{"compound": "orthorhombic Cs2IrOCl5", "space_group": "Cmcm, no. 63", "method": "r²SCAN", "remark": "with spin-orbit coupling", "energy above competing phases [meV/atom]": 51}